Calculations on RhPd3 (space group I4/mmm) with r2SCAN + spin-orbit coupling yield a magnetocrystalline anisotropy constant of 1.33 MJ/m³, a magneto-crystalline anisotropy energy E_MCA of 0.49 meV per magnetic atom, an anisotropy field of 6.5 T, a magnetic hardness parameter of 2.50, a theoretical limit of the magnetic energy product (BH)_max of 53 kJ/m³ and a magnetic polarization J (spin only) of 0.52 T. With r2SCAN + spin-orbit coupling, we obtain for monoclinic V6RuRh5 (space group P2/m, monoclinic) a magnetocrystalline anisotropy constant of 0.15 MJ/m³ and a magneto-crystalline anisotropy energy E_MCA of 0.037 meV per magnetic atom. With r2SCAN + spin-orbit coupling, we obtain for C12H16I3KMnO15 (space group P1) a magnetocrystalline anisotropy constant of 0.0036 MJ/m³, a magneto-crystalline anisotropy energy E_MCA of 0.013 meV per magnetic atom and a magnetic polarization J (spin only) of 0.10 T. With r2SCAN + spin-orbit coupling, we obtain for Fr3MoCl6 (space group P-31c) a magnetocrystalline anisotropy constant of 0.044 MJ/m³, a magneto-crystalline anisotropy energy E_MCA of 0.11 meV per magnetic atom and a magnetic polarization J (spin only) of 0.09 T. With r2SCAN + spin-orbit coupling, we obtain for YMnAl2 (space group Cmcm) a magnetocrystalline anisotropy constant of 0.14 MJ/m³, a magneto-crystalline anisotropy energy E_MCA of 0.068 meV per magnetic atom, an anisotropy field of 0.74 T, a magnetic hardness parameter of 0.89, a theoretical limit of the magnetic energy product (BH)_max of 45 kJ/m³ and a magnetic polarization J (spin only) of 0.47 T. With r2SCAN + spin-orbit coupling, we obtain for trigonal Hg2MnTe3 (space group P3m1, trigonal) a magnetocrystalline anisotropy constant of 0.15 MJ/m³ and a magneto-crystalline anisotropy energy E_MCA of 0.19 meV per magnetic atom. Calculations on tetragonal ZrCo2Ga5 (space group I4/mmm, tetragonal) with r2SCAN + spin-orbit coupling yield a magnetocrystalline anisotropy constant of -0.17 MJ/m³, a magneto-crystalline anisotropy energy E_MCA of -0.062 meV per magnetic atom and a magnetic polarization J (spin only) of 0.08 T. With r2SCAN + spin-orbit coupling, we obtain for tetragonal MgMnTe2 (space group P-4m2, tetragonal) a magnetocrystalline anisotropy constant of -0.043 MJ/m³ and a magneto-crystalline anisotropy energy E_MCA of -0.034 meV per magnetic atom.